Y4CuTe3 [Cmmm, no. 65]
functional: r2SCAN+rVV10
electrons per atom (filled shells, Y 4d): 2.2
band centre from the Fermi level (filled shells, Y 4d): -2.49 eV
electrons per atom (filled shells, Cu 3d): 9.7
band centre from the Fermi level (filled shells, Cu 3d): -3.13 eV
electrons per atom (filled shells, Te 5s): 1.6
band centre from the Fermi level (filled shells, Te 5s): -12.39 eV

AgPbScF6 [P-31c, no. 163]
functional: r2SCAN
electrons per atom (filled shells, Sc 3d): 1.0
band centre from the valence band top (filled shells, Sc 3d): -4.39 eV
electrons per atom (filled shells, F 2p): 5.6
band centre from the valence band top (filled shells, F 2p): -3.76 eV

Sc2Pt9Au [P4/mmm, no. 123]
functional: r2SCAN
electrons per atom (filled shells, Sc 3d): 1.9
band centre from the Fermi level (filled shells, Sc 3d): -3.14 eV
electrons per atom (filled shells, Pt 5d): 9.0
band centre from the Fermi level (filled shells, Pt 5d): -3.28 eV
electrons per atom (filled shells, Au 5d): 9.7
band centre from the Fermi level (filled shells, Au 5d): -4.24 eV

Hf4C2Se [R-3m, no. 166]
functional: r2SCAN
electrons per atom (filled shells, Hf 5d): 2.9
band centre from the Fermi level (filled shells, Hf 5d): -3.22 eV
electrons per atom (filled shells, C 2p): 3.4
band centre from the Fermi level (filled shells, C 2p): -3.85 eV
electrons per atom (filled shells, Se 4p): 4.6
band centre from the Fermi level (filled shells, Se 4p): -5.04 eV

Ag4Se2F [Cmcm, no. 63]
functional: r2SCAN
electrons per atom (filled shells, Ag 4d): 9.8
band centre from the Fermi level (filled shells, Ag 4d): -3.61 eV
electrons per atom (filled shells, Se 4p): 4.7
band centre from the Fermi level (filled shells, Se 4p): -3.01 eV
electrons per atom (filled shells, F 2p): 5.7
band centre from the Fermi level (filled shells, F 2p): -4.14 eV

RbAuI2Br2 [P21/c, no. 14]
functional: r2SCAN+rVV10
electrons per atom (filled shells, Rb 4p): 6.0
band centre from the valence band top (filled shells, Rb 4p): -9.78 eV
electrons per atom (filled shells, Au 5d): 9.3
band centre from the valence band top (filled shells, Au 5d): -4.03 eV
electrons per atom (filled shells, I 5p): 5.3
band centre from the valence band top (filled shells, I 5p): -1.43 eV

La6Ir4Pd [I-42m, no. 121]
functional: r2SCAN
electrons per atom (filled shells, La 5d): 2.1
band centre from the Fermi level (filled shells, La 5d): -2.44 eV
electrons per atom (filled shells, La 4f): 0.2
band centre from the Fermi level (filled shells, La 4f): -2.07 eV
electrons per atom (filled shells, Ir 5d): 8.1
band centre from the Fermi level (filled shells, Ir 5d): -2.32 eV

GdH3 [P63/mmc]
functional: r2SCAN
electrons per atom (filled shells, Gd 5d): 1.9
band centre from the valence band top (filled shells, Gd 5d): -3.51 eV
electrons per atom (filled shells, Gd 4f): 7.1
band centre from the valence band top (filled shells, Gd 4f): -4.76 eV
electrons per atom (filled shells, H 1s): 1.2
band centre from the valence band top (filled shells, H 1s): -3.74 eV

LaScNi2Si2 [P-3m1]
functional: r2SCAN
electrons per atom (filled shells, La 5d): 2.1
band centre from the Fermi level (filled shells, La 5d): -2.23 eV
electrons per atom (filled shells, La 4f): 0.2
band centre from the Fermi level (filled shells, La 4f): -1.52 eV
electrons per atom (filled shells, Sc 3d): 2.0
band centre from the Fermi level (filled shells, Sc 3d): -2.54 eV

CaGdNi2P2 [P63/mmc]
functional: r2SCAN
electrons per atom (filled shells, Gd 5d): 2.1
electrons per atom (filled shells, Gd 4f): 7.1
band centre from the Fermi level (filled shells, Gd 4f): -5.04 eV
electrons per atom (filled shells, Ni 3d): 8.9
band centre from the Fermi level (filled shells, Ni 3d): -1.88 eV
electrons per atom (filled shells, P 3p): 4.2

LaRh6Si3Sb [P-6m2, no. 187]
functional: r2SCAN
electrons per atom (filled shells, La 5d): 2.2
band centre from the Fermi level (filled shells, La 5d): -3.10 eV
electrons per atom (filled shells, La 4f): 0.2
band centre from the Fermi level (filled shells, La 4f): -2.11 eV
electrons per atom (filled shells, Rh 4d): 8.4
band centre from the Fermi level (filled shells, Rh 4d): -2.93 eV

MgPd2Ga8 [C2/m, no. 12]
functional: r2SCAN
electrons per atom (filled shells, Pd 4d): 9.3
band centre from the Fermi level (filled shells, Pd 4d): -4.20 eV
electrons per atom (filled shells, Ga 4s): 1.2
band centre from the Fermi level (filled shells, Ga 4s): -6.26 eV
electrons per atom (filled shells, Ga 4p): 2.0
band centre from the Fermi level (filled shells, Ga 4p): -4.04 eV

Ba2FeSbS5 [Pnma, no. 62]
functional: r2SCAN+rVV10
electrons per atom (filled shells, Sb 5p): 2.4
electrons per atom (filled shells, S 3p): 5.0
band centre from the valence band top (filled shells, S 3p): -2.21 eV

Ca5Pt2 [C2/c]
functional: r2SCAN
electrons per atom (filled shells, Pt 5d): 9.6
band centre from the Fermi level (filled shells, Pt 5d): -3.12 eV

ZrVFe4 [F-43m, no. 216]
functional: r2SCAN
electrons per atom (filled shells, Zr 4d): 3.3
band centre from the Fermi level (filled shells, Zr 4d): -2.60 eV
electrons per atom (filled shells, V 3d): 3.8
band centre from the Fermi level (filled shells, V 3d): -2.13 eV
electrons per atom (filled shells, Fe 3d): 6.8
band centre from the Fermi level (filled shells, Fe 3d): -2.68 eV

VAu2 [Immm, no. 71]
functional: r2SCAN
electrons per atom (filled shells, V 3d): 3.9
band centre from the Fermi level (filled shells, V 3d): -1.49 eV
electrons per atom (filled shells, Au 5d): 9.7
band centre from the Fermi level (filled shells, Au 5d): -4.91 eV

Hf4ZrIn [C2/m]
functional: r2SCAN
electrons per atom (filled shells, In 5p): 2.5
band centre from the Fermi level (filled shells, In 5p): -2.59 eV

BaAg6Ga2 [P4/mmm]
functional: r2SCAN
electrons per atom (filled shells, Ba 5p): 6.0
band centre from the Fermi level (filled shells, Ba 5p): -13.56 eV
electrons per atom (filled shells, Ag 4d): 9.8
band centre from the Fermi level (filled shells, Ag 4d): -4.86 eV
electrons per atom (filled shells, Ga 4s): 1.4
band centre from the Fermi level (filled shells, Ga 4s): -6.41 eV

SrCaYBiO6 [P-4n2, no. 118]
functional: r2SCAN
electrons per atom (filled shells, O 2p): 5.1
band centre from the valence band top (filled shells, O 2p): -1.50 eV

Ca2ZnGe2 [C2/m, no. 12]
functional: r2SCAN
electrons per atom (filled shells, Zn 3d): 10
band centre from the Fermi level (filled shells, Zn 3d): -8.02 eV
electrons per atom (filled shells, Ge 4s): 1.6
band centre from the Fermi level (filled shells, Ge 4s): -8.87 eV
electrons per atom (filled shells, Ge 4p): 3.9
band centre from the Fermi level (filled shells, Ge 4p): -2.79 eV

InNb2F11 [Ibam, no. 72]
functional: r2SCAN
electrons per atom (filled shells, F 2p): 5.5
band centre from the valence band top (filled shells, F 2p): -4.56 eV

LaNb7O12 [P21/c, no. 14]
functional: r2SCAN
electrons per atom (filled shells, La 5d): 1.0
band centre from the valence band top (filled shells, La 5d): -5.50 eV
electrons per atom (filled shells, La 4f): 0.2
band centre from the valence band top (filled shells, La 4f): -4.23 eV
electrons per atom (filled shells, Nb 4d): 3.2
band centre from the valence band top (filled shells, Nb 4d): -3.47 eV

La2CoNi [Amm2, no. 38]
functional: r2SCAN
electrons per atom (filled shells, Ni 3d): 8.8
band centre from the Fermi level (filled shells, Ni 3d): -1.99 eV

K2LaBr5 [Pnma]
functional: r2SCAN+rVV10
electrons per atom (filled shells, K 3p): 6.0
band centre from the valence band top (filled shells, K 3p): -11.72 eV
electrons per atom (filled shells, La 5d): 1.6
electrons per atom (filled shells, La 4f): 0.2
band centre from the valence band top (filled shells, La 4f): -0.87 eV
electrons per atom (filled shells, Br 4p): 5.5